DFT (LDA) gives CoNi4Ag3 (Cmmm) (remark: another spin order may be lower) a net moment of 3.59 μB/formula unit. DFT-PBE predicts that Gd2MnCl (P63/mmc) has a net moment of 15.3 μB/formula unit. optB86b-vdW gives WSb2O6 (Fmm2) a net moment of 0.00 μB/formula unit. DFT-r2SCAN gives Li4PdF2 (P3m1) a net moment of 0.00 μB/formula unit. DFT (LDA) gives Co2GeSi (Pmn21) a net moment of 0.00 μB/formula unit. r²SCAN+rVV10 predicts that Na2PdPtIn (P3m1) has a net moment of 0.00 μB/formula unit. DFT-PBE predicts that ZrMoTi2O8 (C222) (remark: another spin order may be lower) has a net moment of 1.95 μB/formula unit. rev-vdW-DF2 predicts that BaFe2P4O14 (C2/c) (remark: not the ground state) has a net moment of 10.00 μB/formula unit. DFT-r2SCAN predicts that ScHfGe4 (C2/m) has a net moment of 0.00 μB/formula unit. DFT-r2SCAN gives Li7Zr2N5 (R3m) a net moment of 0.00 μB/formula unit. DFT-r2SCAN gives hexagonal GdInO3 (remark: the magnetic order is undecided) a net moment of 2.33 μB/formula unit. DFT-HSE06 gives InAlSb2 (I-42d) a net moment of 0.00 μB/formula unit. r²SCAN+U predicts that LaMn4Am3O12 (Pm) has a net moment of 1.97 μB/formula unit. r²SCAN+rVV10 predicts that Sc3CNF2 (P2/m) has a net moment of 0.00 μB/formula unit. DFT-r2SCAN gives Y4NiN3 (Cmcm) a net moment of 0.00 μB/formula unit. DFT-HSE06 predicts that EuHgPb (P63mc) (remark: other calculations of this phase find no net moment) has a net moment of 7.03 μB/formula unit. DFT-PBEsol predicts that RuBe4Al (F-43m) has a net moment of 0.00 μB/formula unit. r²SCAN+rVV10 gives BaVNiSb2 (I-4m2) (remark: another spin order may be lower) a net moment of 1.38 μB/formula unit. DFT-r2SCAN predicts that Zr4N3 (C2/m) has a net moment of 0.00 μB/formula unit. DFT (LDA) gives KRhF6 (R-3) (remark: other calculations of this phase find no net moment) a net moment of 2.0 μB/formula unit. r²SCAN+U gives Li2NiO3 (C2/c) a net moment of 0.00 μB/formula unit. r²SCAN+rVV10 gives Pr3CBr5 (P-1) (remark: 4f moments left out) a net moment of 0.00 μB/formula unit. DFT-PBE gives MnFePd (Fmm2) a net moment of 0.00 μB/formula unit. DFT-HSE06 predicts that Cu2Ti2O5 (C2/m) has a net moment of 0.00 μB/formula unit.